Within HSE06, holes in tetragonal NdTeCl (P4/nmm, no. 129) is found to have a 300 K Seebeck coefficient when doped to 1e+18 carriers per cubic centimeter of 503 uV/K, a 300 K Seebeck coefficient when doped to 1e+19 carriers per cubic centimeter of 307 uV/K, a 300 K Seebeck coefficient when doped to 1e+20 carriers per cubic centimeter of 132 uV/K and a 300 K Seebeck coefficient when doped to 1e+21 carriers per cubic centimeter of 12 uV/K.
Within r2SCAN+rVV10 with HSE06 band edges, H_i in wurtzite indium monophosphide (P63mc, no. 186) is found to have a (+/-) transition level above the valence band of 1.14 eV and a (+/-) transition level below the conduction band of 0.34 eV.
Within HISS, triclinic C5H5NTe3 (P-1, no. 2) is found to have an average electron effective mass of 1.33 m_e.
Within r²SCAN, hexagonal Al3PtY10 (P63/mmc, no. 194) is found to have a principal component of the electric field gradient at the aluminum site of -1.46 ×10²¹ V/m², an Al quadrupolar asymmetry parameter ηQ of 0.79, an absolute value of the nuclear quadrupole coupling constant of aluminum of 5.19 MHz and a highest ν_NQR(Al) of 1.42 MHz.
Within r²SCAN, trigonal Al5InP2As4 (P3m1, no. 156) is found to have a volume per atom of 22.9 Å3/atom.
monoclinic ZrHfN (P2/m, no. 10) was studied in GGA-PBEsol, where its DOS near EF (about ±0.4 eV) equals 0.709 states/eV per atom.
Nb3O4N2 (I4/mcm) was studied in r²SCAN, where its heat of formation equals -2.00 eV/atom.
triclinic C12H16ClCuN4O5 (P-1, no. 2) was studied in r2SCAN+rVV10, where its principal component of the electric field gradient at the copper site equals 6.64 ×10²¹ V/m², its Cu quadrupolar asymmetry parameter ηQ equals 0.29, its absolute value of the nuclear quadrupole coupling constant of copper equals 35.3 MHz, its highest ν_NQR(Cu) equals 17.9 MHz, its principal component of the electric field gradient at the chlorine site equals 0.94 ×10²¹ V/m² and its Cl quadrupolar asymmetry parameter ηQ equals 0.87.
KH3F4 (R-3c) was studied in r²SCAN, where its static k value equals 5.3.
Within r²SCAN, monoclinic ScAcGeO5 (C2/c, no. 15) is found to have a principal component of the electric field gradient at the scandium site of -10.3 ×10²¹ V/m², a Sc quadrupolar asymmetry parameter ηQ of 0.12, an absolute value of the nuclear quadrupole coupling constant of scandium of 54.8 MHz, a highest ν_NQR(Sc) of 11.7 MHz, a principal component of the electric field gradient at the actinium site of 50.8 ×10²¹ V/m² and an Ac quadrupolar asymmetry parameter ηQ of 0.44.
Within r²SCAN, HfZrTa2Sn2 (I4mm) is found to have a number of electrons in occupied 5s states per Sn atom of 1.3, an occupied Sn 5s band centre relative to EF of -8.24 eV, a number of electrons in occupied 5p states per Sn atom of 3.0 and an occupied Sn 5p band centre relative to EF of -3.03 eV.
Within HSE06, monoclinic Sn3InMgCs3 (P21/m, no. 11) is found to have a theoretical band gap of 0.78 eV.